Computed values

* Tl3PO4 (P63, #173), at 300 K: r2SCAN lattice thermal conductivity κL of an individual 100 nm crystallite along the a axis 0.43 W/(m K), lattice thermal conductivity along the b axis within a single 100 nm grain 0.43 W/(m K)